{"compound": "cubic F48 P1 S7", "space_group": "Im-3m", "method": "rev-vdW-DF2", "volume of the unit cell [Å³]": 1614, "number of atoms in the cell": 112, "volume per atom [Å³]": 14.41}
{"compound": "NaI", "space_group": "Fm-3m", "method": "PET-OMAD-S (machine-learned potential)", "volume of the unit cell (8 atoms) [Å³]": 263.2}
{"compound": "tetragonal Ni1 Ru2 Ti1", "space_group": "P4/mmm", "method": "hybrid DFT (HSE06)", "volume of the unit cell (4 atoms) [Å³]": 51.76, "volume per atom [Å³]": 12.94}
{"compound": "orthorhombic Mg1 Y2", "space_group": "Cmcm", "method": "PET-OMAD-S (machine-learned potential)", "volume of the unit cell [Å³]": 337.4, "number of atoms in the cell": 12, "volume per atom [Å³]": 28.12}
{"compound": "K3FeO4", "space_group": "Pnma", "method": "r²SCAN+U", "volume of the unit cell (32 atoms) [Å³]": 537.6}
{"compound": "CdBe3Se4", "space_group": "R3m", "method": "DFT (r2SCAN)", "volume of the unit cell (hexagonal axes, 24 atoms) [Å³]": 474.7}
{"compound": "orthorhombic Au1 Pt3", "space_group": "Cmmm", "method": "EAM (force field)", "volume of the unit cell [Å³]": 124.0, "number of atoms in the cell": 8}
{"compound": "NaLaTiO4", "space_group": "P4/nmm", "method": "hybrid DFT (HSE06)", "volume of the unit cell [Å³]": 184.2, "number of atoms in the cell": 14}
{"compound": "monoclinic Hf5 Mn1 N6", "space_group": "C2/m", "method": "DFT (r2SCAN)", "volume of the unit cell [Å³]": 275.8, "number of atoms in the cell": 24, "volume per atom [Å³]": 11.49}
{"compound": "rhombohedral F6 Ga1 Tl1", "space_group": "R-3", "method": "r²SCAN+rVV10", "volume of the unit cell (hexagonal axes) [Å³]": 307.4, "number of formula units Z": 3}
{"compound": "triclinic KCa2(HPO4)(H2PO4)3·2H2O", "space_group": "P1", "method": "DFT (r2SCAN)", "volume of the unit cell [Å³]": 380.2, "number of atoms in the cell": 36}
{"compound": "trigonal P1 Se3 V1", "space_group": "P312", "method": "r²SCAN+rVV10", "volume of the unit cell [Å³]": 213.1, "number of atoms in the cell": 10}
{"compound": "hexagonal Cu1 Ga2 Sc6", "space_group": "P-62m", "method": "DFT (PBEsol)", "volume of the unit cell [Å³]": 179.9, "number of formula units Z": 1, "volume per atom [Å³]": 19.99}
{"compound": "rhombohedral Fe1 Ir1 Mo1 Sn1", "space_group": "R3m", "method": "DFT (PBEsol)", "volume of the unit cell (hexagonal axes) [Å³]": 181.0, "number of atoms in the cell": 12}
{"compound": "RhAl4", "space_group": "R-3m", "method": "BLYP", "volume of the unit cell (hexagonal axes, Z = 3) [Å³]": 251.5}
{"compound": "rhombohedral Ag2 Br3", "space_group": "R-3c", "method": "DFT (r2SCAN)", "volume of the unit cell (hexagonal axes, Z = 6) [Å³]": 794.7}
{"compound": "orthorhombic Cu1 Ni1 Si2", "space_group": "Cmm2", "method": "DFT (r2SCAN)", "volume of the unit cell (104 atoms) [Å³]": 1299}
{"compound": "monoclinic Cl4 I5 Re3", "space_group": "P21/m", "method": "DFT (r2SCAN)", "volume of the unit cell [Å³]": 867.6, "number of atoms in the cell": 24}
{"compound": "orthorhombic Cl3 Sb3 Sr2 Zr2", "space_group": "Amm2", "method": "DFT (PBE)", "volume of the unit cell (Z = 2) [Å³]": 631.0, "volume per atom [Å³]": 31.55}
{"compound": "tetragonal C1 Pt3 Sr1", "space_group": "P4mm", "method": "PET-OMAD-S (machine-learned potential)", "volume of the unit cell [Å³]": 79.21, "number of atoms in the cell": 5, "volume per atom [Å³]": 15.84}
{"compound": "tetragonal Al5 Ru1 Ta2", "space_group": "P4/mmm", "method": "DFT (PBEsol)", "volume of the unit cell [Å³]": 123.3, "number of formula units Z": 1, "volume per atom [Å³]": 15.41}
{"compound": "orthorhombic Ac2 Co1 Np1 O7", "space_group": "Imma", "method": "DFT (r2SCAN)", "volume of the unit cell [Å³]": 662.2, "number of atoms in the cell": 44}
{"compound": "orthorhombic Cu1 Ir1 Li1 O4", "space_group": "Imma", "method": "DFT (r2SCAN)", "volume of the unit cell (Z = 4) [Å³]": 308.3}
{"compound": "rhombohedral Cd2 Hg1 O3", "space_group": "R-3m", "method": "DFT (LDA)", "volume of the unit cell (hexagonal axes, Z = 3) [Å³]": 263.6}